Computed values

Compound	Space group	Functional	Result	lab value
CrTi	P6₃/mmc, no. 194	DFT-r2SCAN	energy above the hull (EAH) 159 meV/atom; cohesive energy of the solid 3.93 eV per atom; N(E_F) 0.40 per eV per atom; Sommerfeld constant without mass enhancement 1.90 mJ/(mol K²); D_calc 5.48 g/cm^3	-
Pd₅Hf	Cmmm, no. 65	DFT-r2SCAN	energy above the hull (EAH) 0.0 meV/atom; cohesive energy of the solid 5.12 eV per atom; N(E_F) 0.29 per eV per atom; Sommerfeld constant without mass enhancement 4.14 mJ/(mol K²); D_calc 12.64 g/cm^3; ΔE_f with SOC -0.639 eV per atom	-
AuCu₄Y₅	P4/mmm, no. 123	DFT-r2SCAN	energy above the hull (EAH) 27 meV/atom; cohesive energy of the solid 4.32 eV per atom; N(E_F) 0.53 per eV per atom; Sommerfeld constant without mass enhancement 12.4 mJ/(mol K²); D_calc 6.99 g/cm^3; ΔE_f with SOC -0.365 eV per atom	-
SnSc₃CN	P3̄m1, no. 164	DFT-r2SCAN	energy above the hull (EAH) 80 meV/atom; cohesive energy of the solid 5.79 eV per atom; N(E_F) 0.33 per eV per atom; Sommerfeld constant without mass enhancement 4.68 mJ/(mol K²); D_calc 4.88 g/cm^3; ΔE_f with SOC -1.170 eV per atom	-
Pt7Cu	Fm-3m	DFT-r2SCAN	energy above the hull (EAH) 0.0 meV/atom; cohesive energy of the solid 5.54 eV per atom; N(E_F) 1.16 per eV per atom; Sommerfeld constant without mass enhancement 21.92 mJ/(mol K²); D_calc 19.96 g/cm^3; ΔE_f with SOC -0.081 eV per atom	density 19.958 g/cm³ (kitagohaite, Ca7Ge type, calculated from X-ray cell)
NpBa₂SbS₆	P4/mmm, no. 123	r²SCAN+rVV10	energy above the hull (EAH) 128 meV/atom; cohesive energy of the solid 4.64 eV per atom; N(E_F) 0.31 per eV per atom; Sommerfeld constant without mass enhancement 7.3 mJ/(mol K²); D_calc 5.06 g/cm^3; ΔE_f with SOC -1.585 eV per atom	-
Zn₈AgPt₄	Pmm2, no. 25	DFT-r2SCAN	energy above the hull (EAH) 93 meV/atom; cohesive energy of the solid 3.25 eV per atom; N(E_F) 0.24 per eV per atom; Sommerfeld constant without mass enhancement 7.3 mJ/(mol K²); D_calc 12.13 g/cm^3; ΔE_f with SOC -0.358 eV per atom	-
GaRh₄Fe₃	P4/mmm, no. 123	DFT-r2SCAN	energy above the hull (EAH) 1 meV/atom; cohesive energy of the solid 5.22 eV per atom; N(E_F) 0.64 per eV per atom; Sommerfeld constant without mass enhancement 12.16 mJ/(mol K²); D_calc 10.06 g/cm^3	-
InHf₄GeC₂	P6̄m2, no. 187	DFT-r2SCAN	energy above the hull (EAH) 32 meV/atom; cohesive energy of the solid 6.72 eV per atom; N(E_F) 0.34 per eV per atom; Sommerfeld constant without mass enhancement 6.48 mJ/(mol K²); D_calc 11.49 g/cm^3; ΔE_f with SOC -0.852 eV per atom	-
Cu₃Na₄KCl₁₂	Im3̄, no. 204	DFT-r2SCAN	energy above the hull (EAH) 54 meV/atom; cohesive energy of the solid 2.98 eV per atom; N(E_F) 0.73 per eV per atom; Sommerfeld constant without mass enhancement 34.6 mJ/(mol K²); D_calc 2.61 g/cm^3	-
Sn₃PtCa₄	Pmm2, no. 25	DFT-r2SCAN	energy above the hull (EAH) 85 meV/atom; cohesive energy of the solid 3.74 eV per atom; N(E_F) 0.56 per eV per atom; Sommerfeld constant without mass enhancement 10.48 mJ/(mol K²); D_calc 5.11 g/cm^3; ΔE_f with SOC -0.756 eV per atom	-
ordered Ni₃Ge₀.₂₅Si₀.₇₅	P4/mmm, no. 123	DFT-r2SCAN	energy above the hull (EAH) 1 meV/atom; cohesive energy of the solid 5.00 eV per atom; N(E_F) 0.51 per eV per atom; Sommerfeld constant without mass enhancement 4.84 mJ/(mol K²); D_calc 8.47 g/cm^3	-
Zn₂Ir₅SiB₂	P4/mbm, no. 127	DFT-r2SCAN	energy above the hull (EAH) 18 meV/atom; cohesive energy of the solid 5.96 eV per atom; N(E_F) 0.12 per eV per atom; Sommerfeld constant without mass enhancement 2.7 mJ/(mol K²); D_calc 15.3 g/cm^3; ΔE_f with SOC -0.371 eV per atom	-
Pd₃Hf₂Mg	P3̄m1, no. 164	DFT-r2SCAN	energy above the hull (EAH) 27 meV/atom; cohesive energy of the solid 5.13 eV per atom; N(E_F) 0.59 per eV per atom; Sommerfeld constant without mass enhancement 8.34 mJ/(mol K²); D_calc 11.05 g/cm^3; ΔE_f with SOC -0.676 eV per atom	-
ZnPdNiMg	F4̄3m, no. 216	DFT-r2SCAN	energy above the hull (EAH) 101 meV/atom; cohesive energy of the solid 3.37 eV per atom; N(E_F) 0.45 per eV per atom; Sommerfeld constant without mass enhancement 4.24 mJ/(mol K²); D_calc 7.76 g/cm^3	-
InAuPtPd	F4̄3m, no. 216	DFT-r2SCAN	energy above the hull (EAH) 51 meV/atom; cohesive energy of the solid 4.28 eV per atom; N(E_F) 0.37 per eV per atom; Sommerfeld constant without mass enhancement 3.48 mJ/(mol K²); D_calc 15.13 g/cm^3; ΔE_f with SOC -0.368 eV per atom	-